orthorhombic F6Te; r²SCAN+rVV10; average partial charge on tellurium by Bader partitioning: 3.87 e; average partial charge on fluorine by Bader partitioning: -0.65 e
ZnNbF6 in P-1; r²SCAN; electron DOS mass mde: 3.8 m0; effective density of states for electrons at T = 300 K: 1.9e+20 cm^-3; ΔE to next CB (same spin): 0.04 eV; opposite-spin CB edge relative to the overall CB minimum: 0.48 eV; mh: 12 m0; hole DOS mass mdh: 9.2 m0
double perovskite Ba2InNbO6, N incorporated on the O sublattice; r²SCAN with HSE06 band edges (remark: further charges may be stable); emission FWHM at 300 K for electron capture in charge state 0: 0.68 eV
Au2BaCaIn in I-4m2; r²SCAN; average partial charge on barium by Bader partitioning: 1.30 e; average partial charge on calcium by Bader partitioning: 1.34 e; average partial charge on gold by Bader partitioning: -1.22 e; average partial charge on indium by Bader partitioning: -0.20 e
AuLaTe2 in Pm; r²SCAN+rVV10; shortest Au–Te distance: 2.65 Å; shortest La–Te distance: 3.33 Å
TlHgV2Br8 in P1; r²SCAN+U+rVV10; mh* at 16° from [01−1]: 0.90 m0; mh* at 6° from [011]: 2.5 m0; effective mass of holes at 4° to the bc-plane normal: 19 m0
B2Fe2Hf in I4/mmm; r²SCAN; log-log slope of magnetic moment versus volume: 1.20; bulk modulus −V(∂P/∂V): 230 GPa
HfN6U3Zr2 in C2/m; r²SCAN; D(EF) with spin-orbit interaction: 0.41 per eV per atom